When VCo4Al3 (No. 123) is calculated with MACE-MPA-0 (machine-learned potential), the C44 is 111.5 GPa, the Voigt-Reuss-Hill Poisson ratio ν_VRH is 0.329, the speed of sound (longitudinal, polycrystalline) is 6.431 km/s, the shear sound speed (polycrystalline) is 3.245 km/s and the θ_D from elastic constants is 477.7 K. We ran r2SCAN on SrMg2Au2Ge2 (No. 166) and found that its electron occupation of the 5d subshell per gold atom is 9.7, its band center ε_5d − E_F of occupied Au states is -5.38 eV, its electron occupation of the 4s subshell per germanium atom is 1.7, its band center ε_4s − E_F of occupied Ge states is -8.53 eV, its electron occupation of the 4p subshell per germanium atom is 3.7 and its band center ε_4p − E_F of occupied Ge states is -2.60 eV.